Hf2NbRh6Zn3 (#71) (-2.25% strain applied along the [010] axis) was studied in PBEsol+DMFT, where its Sommerfeld coefficient equals 11.41 mJ/(mol K²).

Ag2Au8Sb (#123) was studied in DFT (r2SCAN), where its E above hull equals 50 meV per atom, its cohesive energy equals 3.24 eV atom⁻¹, its DOS at EF equals 0.33 per eV per atom, its γ_band equals 8.7 mJ/(mol K²), its ρ equals 15.3 g/cm3 and its energy of formation including the spin-orbit interaction equals 0.003 eV atom⁻¹.

Y3ScAg2 (#123) was studied in DFT (r2SCAN), where its E above hull equals 35 meV per atom, its cohesive energy equals 3.87 eV atom⁻¹, its DOS at EF equals 0.78 per eV per atom, its γ_band equals 10.98 mJ/(mol K²) and its ρ equals 5.64 g/cm3.

Ba2NiRuO6 (P63/mmc) was studied in r2SCAN+U, where its E above hull equals 55 meV per atom, its DOS at EF equals 0.30 per eV per atom, its γ_band equals 7.0 mJ/(mol K²) and its ρ equals 6.62 g/cm3.